Calculated properties

HSE gives tetragonal NaAgF$_{4}$ (I4/mcm) a conventional cell volume (Z = 4) of 331.9 Å³. PET-OMat-S (machine-learned potential) predicts that rhombohedral Sc$_{2}$AlN$_{3}$ (R3) has a unit cell volume (hexagonal axes) of 454.4 Å³, a number of formula units Z of 6 and a volume per atom of 12.62 Å³.